DFT results

Crystal	Space group	System	Theory	Remark	Result
Rb2NaPu3O12	R-3m	-	DFT-r2SCAN	-	energy above hull 58 meV/atom; cohesive energy 4.92 eV/atom; density 5.85 g/cm³; formation energy with spin-orbit coupling -2.432 eV/atom
PtSnO4	P-421m	(201) surface	DFT-r2SCAN	-	surface energy 1.91 J/m2
Fe3Ni	R-3m	(10-11) surface, ending in half a plane of FeNi over 2 Fe	DFT-r2SCAN	-	moment within spheres of topmost atoms (Fe) 3.06 μB; moment within spheres of topmost atoms (Ni) 0.85 μB
LiCu2AsS4	I-42m	-	DFT-HSE06	-	calculated least direct gap 2.02 eV; density 3.66 g/cm³; energy above competing phases -6 meV/atom
C4H8CaO10P2	#13	-	DFT-HSE06	-	calculated layer band gap 7.02 eV
Cu3GeO4	#12	-	DFT-r2SCAN	-	calculated least direct gap 0.88 eV
Hf7TiC2N2	#25	W-on-Hf substitution (site 4 of 5), site fraction 1/21	DFT-r2SCAN	-	density of states within about 0.4 eV of the Fermi level 0.430 states/eV per atom
Ag3PTe4	#31	-	DFT-HSE06	-	calculated least direct gap 0.64 eV
Cs2KCuF6	#225	-	DFT-r2SCAN	-	mean on site force constant (Cs) 37 N/m; mean on site force constant (K) 59 N/m; mean on site force constant (Cu) 393 N/m; mean on site force constant (F) 92 N/m
Na2Li2MgZnTe4	#8	-	PET-OMAD-S (machine-learned potential)	-	volume 26.5 Å³/atom
LaP5	P21/m	-	HSE06 + SOC	-	undoped conductivity over relaxation time (third, 300 K) 9.8e-06 ×10¹⁸ per Ω m s; undoped conductivity over relaxation time (third, 600 K) 0.0094 ×10¹⁸ per Ω m s; undoped conductivity over relaxation time (third, 900 K) 0.11 ×10¹⁸ per Ω m s
calcium indium oxide	#62	-	DFT-HSE06	-	electronic permittivity 3.96; refractive index 1.99; birefringence 0.047; reflectance below the gap 0.110; electronic polarisability 10.4 Å³ per formula unit
KCuO	#139	temperature: 300 K	DFT-r2SCAN	-	cubic forces at classical thermal displacements percent of harmonic 26; four phonon percent of heat carrying phonons scattering 10; tunnelling percent of conductivity 6
tetragonal lanthanum oxide fluoride	#129	temperature: 300 K	DFT-r2SCAN	-	median free path (heat carriers) 14 nm; median speed (heat carriers) 2.8 km/s; median lifetime (heat carriers) 5.2 ps
Mg8Sn2Bi	C2/m	-	DFT-r2SCAN	-	unscreened plasma energy of free electrons 4.64 eV; least unscreened plasma energy over polarisations 4.11 eV; lowest plasmon 12.33 eV; plasmonic quality −ε1/ε2 at 633 nm 0.48; sunlight absorbed by an opaque piece 29 %; daylight through a 10 nm film 15 %
Cu3SbS3	#19	-	r2SCAN + SOC	The undoped crystal's own electrons and holes change the coefficient by 10 μV/K or more up to 10¹⁸ per cm³ at 900 K, and the second set's often at heavier doping and lower temperature too. Those values hang on the gap, and on giving electrons and holes the same relaxation time. r2SCAN usually makes a gap too narrow. HSE06 gives these bands a gap of 1.93 eV	undoped Seebeck coefficient (a, 600 K) -224 μV/K; undoped Seebeck coefficient (a, 900 K) -188 μV/K; undoped Seebeck coefficient (b, 600 K) -703 μV/K; undoped Seebeck coefficient (b, 900 K) -554 μV/K; undoped Seebeck coefficient (c, 600 K) -244 μV/K; undoped Seebeck coefficient (c, 900 K) -284 μV/K